Computed values

Crystal, Space group, System, Theory, Remark, Result
HfZrSeS5, Pm, electrons, HSE06+SOC, -, maximum PF/τ at 300 K 13 ×10¹⁰ W/(m K² s); maximum PF/τ at 600 K 37 ×10¹⁰ W/(m K² s); maximum PF/τ at 900 K 63 ×10¹⁰ W/(m K² s)
intermetallic Ca3Pd6Bi5, Immm, -, r²SCAN, -, electronic density of states at the Fermi level N(E_F) 0.41 per eV per atom
La2Mn2Ni15, R-3m, -, r²SCAN, -, maximum ρλ over the transport axes 20.2 ×10⁻¹⁶ Ω m²; transport spin polarisation 55 %
YCo2SnC (yttrium cobalt tin carbide), Cmcm, 119Sn Mössbauer spectroscopy, r²SCAN, -, Sn isomer shift relative to CaSnO3 or SnO2 1.60 mm/s; nuclear quadrupole splitting of Sn -0.67 mm/s; principal component of the electric field gradient at the tin site 8.00 ×10²¹ V/m²; η_Q(Sn) 0.20
Na6MgS4 (sodium magnesium sulfide), P6_3mc, "promethium dopant on a sodium site (Pm_Na), 6c site at fractional coordinates (0.47, 0.53, 0.33), growth optimized for forming this defect", r2SCAN with HSE06 band edges, further charges may be stable, energy of defect formation with the Fermi level at the gap centre -0.60 eV
PdS2 (palladium sulfide), Pnnm, -, r²SCAN, -, magnetic moment 0.00 μB per atom
Hf3NbN4 (hafnium niobium nitride), C2/c, -, r²SCAN, -, cell volume per atom 11.3 Å³/atom
intermetallic Ba2Pd4InGa3, P-4m2, -, r²SCAN, -, magnitude of C_Q(In) 37.2 MHz; maximum indium nuclear quadrupole resonance (NQR) frequency 6.20 MHz